Calculated properties

Al1 In1 N4 Sc2 (P2/m) | PET-OMAD-S (machine-learned potential) | cell volume: 86.73 Å³ | number of atoms in the cell: 8 | volume per atom: 10.84 Å³
Al1 F4 K1 (I-4m2) | PET-MAD-S 1.6 (machine-learned potential) | unit cell volume: 183.2 Å³ | number of formula units Z: 2
Sc2 Sn1 (P6$_3$/mmc) | vdW-DF-cx | cell volume: 132.8 Å³ | number of atoms in the cell: 6 | volume per atom: 22.13 Å³
Na2AlGaS4 (I-4) | DFT (LDA) | cell volume: 343.0 Å³ | number of formula units Z: 2
Ti3Al (Pmmn) | DFT (LDA) | cell volume V: 125.4 Å³ | number of atoms in the cell: 8
Re1 Se4 Ta1 (P-6m2) | PBE+D3(BJ) | volume of the conventional unit cell (6 atoms): 121.6 Å³ | volume per atom: 20.27 Å³
CaAl2O4 (P21/m) | DFT (r2SCAN) | conventional cell volume (14 atoms): 144.2 Å³ | volume per atom: 10.30 Å³
As2 Co2 O8 Sr1 (P-1) | r2SCAN+U | volume of the conventional unit cell: 334.1 Å³ | number of atoms in the cell: 26
N6 Ta1 W5 (P-6m2) | DFT-PBE | unit cell volume: 125.0 Å³ | number of atoms in the cell: 12 | volume per atom: 10.42 Å³
LaHg2Al (Fm-3m) | DFT (LDA) | volume of the conventional unit cell: 370.6 Å³ | number of formula units Z: 4 | volume per atom: 23.16 Å³
ScZrFeCo (P4mm) | hybrid DFT (HSE06) | unit-cell volume: 61.61 Å³ | number of formula units Z: 1 | volume per atom: 15.40 Å³
FeBe2Al2 (I4/mmm) | DFT-PBE | unit cell volume: 119.0 Å³ | number of formula units Z: 2
La7 Pt2 Ru1 (Cmc2$_1$) | DFT-PBEsol | unit cell volume: 1137 Å³ | number of formula units Z: 4
B2 BaS | PBEsol+D3(BJ) | unit-cell volume: 52.09 Å³ | number of formula units Z: 1
Ru1 Ta2 W1 (Fm-3m) | DFT (r2SCAN) | unit-cell volume (16 atoms): 259.5 Å³ | volume per atom: 16.22 Å³
As1 Ba1 Sb1 (P3m1) | DFT-PBEsol | unit cell volume: 93.65 Å³ | number of formula units Z: 1
As1 C1 Hf3 (Cmcm) | DFT (r2SCAN) | volume of the unit cell: 329.4 Å³ | number of formula units Z: 4 | volume per atom: 16.47 Å³
montroydite (HgO) (Pnma) | revPBE+D3(BJ) | unit-cell volume: 135.9 Å³ | number of atoms in the cell: 8 | volume per atom: 16.99 Å³
Br1 I3 La2 O4 Sb2 (I4mm) | MACE-MPA-0+D3(BJ) (machine-learned potential) | unit cell volume: 577.2 Å³ | number of atoms in the cell: 24 | volume per atom: 24.05 Å³
CdNbOF5·4H2O (P21) | r2SCAN+U+rVV10 | cell volume V (Z = 2): 409.2 Å³
Mo2 Rb1 S3 W1 (P2$_1$/m) | r2SCAN+rVV10 | conventional cell volume: 306.5 Å³ | number of atoms in the cell: 14
Hg6 S5 Se1 (P3m1) | Stillinger-Weber (force field) | cell volume: 307.1 Å³ | number of formula units Z: 1
H6 Mg1 Y4 (I4/mmm) | DFT (r2SCAN) | unit cell volume: 323.2 Å³ | number of formula units Z: 2
Ba1 In2 Tl2 (I4/mmm) | DFT (r2SCAN) | volume of the unit cell: 317.5 Å³ | number of formula units Z: 2
C5 Ge1 Si4 (I-4m2) | vdW-DF-C09 | unit cell volume: 217.4 Å³ | number of atoms in the cell: 20 | volume per atom: 10.87 Å³
As2 Te3 Y4 (P-3m1) | r2SCAN+rVV10 | conventional cell volume: 267.0 Å³ | number of formula units Z: 1 | volume per atom: 29.67 Å³
Ge1 N1 V2 (P6$_3$/mmc) | r2SCAN+SOC | cell volume V (Z = 2): 92.57 Å³
NiCoO3 (R-3) | r2SCAN+rVV10 | cell volume V (hexagonal axes): 259.8 Å³ | number of formula units Z: 6 | volume per atom: 8.660 Å³
brannerite-type MgV2O6 (C2/m) | DFT (r2SCAN) | unit cell volume: 202.3 Å³ | number of atoms in the cell: 18 | volume per atom: 11.24 Å³
Cd1 La2 Mg4 Pt1 (Amm2) | r2SCAN+SOC | cell volume: 400.1 Å³ | number of formula units Z: 2
Ga7 N3 Sb4 (R3) | PET-OMat-S (machine-learned potential) | volume of the conventional unit cell (hexagonal axes): 850.0 Å³ | number of formula units Z: 3
L12 NbZn$_3$ | DFT (r2SCAN) | cell volume (4 atoms): 59.43 Å³ | volume per atom: 14.86 Å³